LiNbO3-type MgO3Ti in R3c was studied in DFT-HSE06, where its volume of the unit cell (hexagonal axes, Z = 6) equals 303.7 Å³ and its volume per atom equals 10.12 Å³.